Computed values

Mg5HgS2Se2Te2 (space group P1) / PBEsol / lowest Γ-point phonon frequency excluding acoustic modes (imaginary reported as negative) 36.26 1/cm / average high-frequency dielectric constant 5.711 / long-wavelength index of refraction (isotropic average) 2.390
Ta4W2Ru3 (space group P-3m1) / PET-MAD-S 1.6 (machine-learned potential) / lowest Γ-point phonon frequency excluding acoustic modes (imaginary reported as negative) 79.92 1/cm
Nb2WSi6 (space group C222) / r2SCAN / lowest Γ-point phonon frequency excluding acoustic modes (imaginary reported as negative) 151.7 1/cm
Ba4AsSe2Cl (space group P2/m) / LDA / lowest Γ-point phonon frequency excluding acoustic modes (imaginary reported as negative) 48.90 1/cm
MgBeGe2As4 (space group I-4), lattice fixed to that of MgBeSn2As4 / SOGGA11 / lowest Γ-point phonon frequency excluding acoustic modes (imaginary reported as negative) 66.87 1/cm
ScTiRh (space group P-62m) / PBEsol / lowest Γ-point phonon frequency excluding acoustic modes (imaginary reported as negative) 77.68 1/cm
MoSSe (space group P21/m), on the lattice of SnSSe / r2SCAN+rVV10 / lowest Γ-point phonon frequency excluding acoustic modes (imaginary reported as negative) 88.46 1/cm
GeSnS2Te2 (space group P3m1), lattice fixed to that of TiSnS2Te2 / r2SCAN+D3(BJ) / lowest Γ-point phonon frequency excluding acoustic modes (imaginary reported as negative) 21.42 1/cm
CsRbH2I4 (space group I422) / PBEsol / lowest Γ-point phonon frequency excluding acoustic modes (imaginary reported as negative) 19.61 1/cm / average high-frequency dielectric constant 3.438 / long-wavelength index of refraction (isotropic average) 1.854 / refractive index difference ne − no -0.266
NaMgAgF6 (space group P312) / PBEsol (remark: doubtful: the cells may be in different spin or electronic states, so their differences needn't come from the stated change) / lowest Γ-point phonon frequency excluding acoustic modes (imaginary reported as negative) -71.83 1/cm
In3Al2P4As (space group R3m) / PET-MAD-S 1.6 (machine-learned potential) / lowest Γ-point phonon frequency excluding acoustic modes (imaginary reported as negative) 42.02 1/cm / lattice thermal conductivity (κxx + κyy + κzz)/3 at 300 K 28.28 W/m·K / phonon thermal conductivity κph in the plane normal to c at 300 K 34.30 W/m·K / κL,c(300 K) 16.26 W/m·K / average κL at 300 K (isotopically pure) 28.37 W/m·K
Ru2NiAl3 (space group P-3m1), +4.5% biaxial strain in the (0001) plane, other dimensions held / r2SCAN / lowest Γ-point phonon frequency excluding acoustic modes (imaginary reported as negative) 156.7 1/cm